DFT results

Cu3Mg2SbO6 [R-3c] was studied in DFT (r2SCAN), where its 298 K rms displacement ⟨u_c²⟩^(1/2) of oxygen atoms equals 0.067 Å and its rms displacement of O perpendicular to c at 298 K equals 0.077 Å.